1. CsRbCaF4 (I4mm): PET-MAD-S 1.6 (machine-learned potential) volume of the unit cell (Z = 2) 287.9 Å³
2. CdZnO2 (R3m): PBEsol cell volume (hexagonal axes) 167.0 Å³, number of formula units Z 3
3. BiTi2NCl2 (P2/m): optB86b-vdW cell volume 240.5 Å³, number of atoms in the cell 12
4. Cs2TaBr6 (Fm-3m): MACE-MPA-0 (machine-learned potential) cell volume (36 atoms) 1384 Å³